## Y4AgAl3 (space group P4/mmm)
r²SCAN results
spectral width of the indefinite-permittivity range: 0.00 eV
interband ε2 averaged over 800–2500 nm: 28

## In3La2Si2 (space group C2/m, No. 12)
r²SCAN results
spectral width of the indefinite-permittivity range: 0.00 eV
interband ε2 averaged over 800–2500 nm: 45